orthorhombic NiGe, under 3 GPa by DFT-PBE -> density of states within about 0.2 eV of the Fermi level 0.285 states/eV per atom
PtSbAs [#198] by DFT-r2SCAN -> density 10.61 g/cm³, energy above competing phases 19 meV/atom, cohesive energy 4.24 eV/atom